First-principles data

## Sr₂NbO₃N (space group No. 63), hole transport
HSE06 + spin-orbit coupling results
highest power factor over relaxation time (300 K): 10 ×10¹⁰ W/(m K² s)
highest power factor over relaxation time (600 K): 19 ×10¹⁰ W/(m K² s)
highest power factor over relaxation time (900 K): 28 ×10¹⁰ W/(m K² s)

## Ag2GeSiTe4 (space group Fmm2), holes
HSE06 + spin-orbit coupling results
highest power factor over relaxation time (with a coefficient of at least 100 microvolt per K, 300 K): 4.4 ×10¹⁰ W/(m K² s)
highest power factor over relaxation time (with a coefficient of at least 100 microvolt per K, 600 K): 32 ×10¹⁰ W/(m K² s)

## Ag2GaBSe4 (space group I-4), electrons
r²SCAN + spin-orbit coupling results
highest power factor over relaxation time (with a coefficient of at least 100 microvolt per K, 900 K): 6.9 ×10¹⁰ W/(m K² s)

## PdO₂ (palladium dioxide) (space group No. 58), hole transport
r²SCAN + spin-orbit coupling results
remark: The undoped crystal's own electrons and holes change the coefficient by 10 μV/K or more up to 10²⁰ per cm³ at 600 K and up to 10²¹ at 900 K, and the second set's often at heavier doping and lower temperature too. Those values, of which some even have their sign reversed, hang on the gap, and on giving electrons and holes the same relaxation time. r2SCAN usually makes a gap too narrow. HSE06 gives these bands a gap of 1.41 eV
highest power factor over relaxation time (300 K): 31 ×10¹⁰ W/(m K² s)
highest power factor over relaxation time (600 K): 73 ×10¹⁰ W/(m K² s)
highest power factor over relaxation time (900 K): 86 ×10¹⁰ W/(m K² s)